Computed values

[r2SCAN] LiH3As2O7 (C2/m, no. 12): energy above hull = 0.0 meV/atom, cohesive energy = 4.00 eV/atom, density = 3.38 g/cm³
[HSE06] Ca2SnO4 (Pbam), +3% biaxial strain in the (001) plane, other dimensions held: calculated band gap = 4.31 eV [measured: unstrained Ca2SnO4 (Pbam): band gap 5.05 eV]
[r2SCAN] MnFe3 (Imm2, no. 44): magnetisation = 2.75 T, spin polarisation at Fermi level = -53 %
[r2SCAN] CrCl (I4/mmm, no. 139): energy of formation = -0.51 eV per atom
[PBE0-1/3] Cd4Pb2Se3STe2 (C2, no. 5): calculated smallest direct gap = 2.857 eV
[r2SCAN + spin-orbit coupling] Ba2TeSe3 (Immm, no. 71) (remark: The undoped crystal's own electrons and holes change the coefficient by 10 μV/K or more up to 10²¹ per cm³ at 300 K, up to 10²¹ at 600 K and up to 10²¹ at 900 K, and the second set's often at heavier doping and lower temperature too. Those values, of which some even have their sign reversed, hang on the overlap, and on giving electrons and holes the same relaxation time. r2SCAN can close a real gap. HSE06 gives these bands no gap): undoped Seebeck coefficient (600 K) = -1 μV/K, undoped Seebeck coefficient (900 K) = -3 μV/K
[r2SCAN] HfAl4C4 (P-3m1, no. 164): states at Fermi level with spin-orbit coupling = 0.12 per eV per atom, cohesive energy with spin-orbit coupling = 6.06 eV/atom
[r2SCAN] NiAgSb4 (P21/c, no. 14): resistivity times mean free path along worst axis = 16.7 ×10⁻¹⁶ Ω m²
[r2SCAN] Pt5Bi2 (C2/c, no. 15): mean Bader charge (Pt) = -0.35 e, mean Bader charge (Bi) = 0.86 e
[r2SCAN] cobalt phosphosulfide (Pmn21, no. 31): mean electron mass = 0.81 electron masses
[r2SCAN] ScPdPtIn (F-43m, no. 216): unscreened plasma energy of free electrons = 5.97 eV, lowest plasmon = 12.36 eV, plasmonic quality −ε1/ε2 at 633 nm = 0.84, sunlight absorbed by an opaque piece = 37 %, daylight through a 10 nm film = 53 %, mean interband ε2 from 800 to 2500 nm = 31
[r2SCAN] Ti3InN (Pm-3m, no. 221), +2% biaxial strain in the (001) plane: volume = 14.7 Å³ per atom
[r2SCAN] CrIr2Zn (P4/mmm, no. 123), (102) surface plane: work function = 4.86 eV
[PBEsol] Mg3AlN3 (P4/mmm, no. 123): volume = 11.8 Å³ per atom
[r2SCAN] BaIrIn2 (Cmcm, no. 63): states at the Fermi level per eV per atom of its element (Ba 5d) = 0.32, states at the Fermi level per eV per atom of its element (Ir 5d) = 0.47, states at the Fermi level per eV per atom of its element (In 5s) = 0.050, states at the Fermi level per eV per atom of its element (In 5p) = 0.44
[rVV10] monoclinic carbon tetrabromide (C2/c, no. 15), at 2 GPa: hole mass (harmonic mean over directions) = 4.061 m_e
[r2SCAN] CaFeRuAs2 (I-4m2, no. 119): mean field temperature = 1030 K, Curie Weiss temperature = -798 K, magnon bandwidth = 226 meV, fastest magnon speed = 85 km/s
[r2SCAN] Y12Cu6Ga (Im-3, no. 204): shear modulus = 29.0 GPa, Young's modulus = 74.6 GPa, Poisson ratio = 0.29, density = 5.31 g/cm³, hydrostatic bulk modulus = 58.4 GPa, universal anisotropy index = 0.05
[HSE06] BeGe4O9 (P21/m, no. 11): calculated band gap = 4.41 eV
[r2SCAN] GaAl3N4 (Pmn21, no. 31) (remark: without LO-TO splitting): top optical phonon = 766 cm⁻¹
[r2SCAN+rVV10] Nb8Fe (Fmmm, no. 69), at 4 GPa: density of states within about 0.2 eV of the Fermi level = 0.948 states/eV per atom
[r2SCAN+U] Rb2VO3 (Cmcm, no. 63): energy of formation = -2.25 eV per atom
[r2SCAN with HSE06 band edges] Cu2CdSnSe2S2 (C2, no. 5), Sb at the Sn position (SbSn), in the growth that favours it most: formation energy with Fermi level in mid gap = 0.70 eV
[HSE06] Cs2PoF6 (P-3m1): calculated band gap = 6.02 eV